Simulation summary

monoclinic AgMnP$_{2}$Se$_{6}$ (C2, monoclinic) / r²SCAN+rVV10 / formation energy -0.32 eV/atom